Calculated properties

Pm-3m SrTiO3(100) on P21/c ZnAs2(100) by r2SCAN+rVV10 → work of separation per unit area 0.627 J m⁻², shortest interatomic distance across the interface 2.01 Å, dipole potential step across the interface -0.420 eV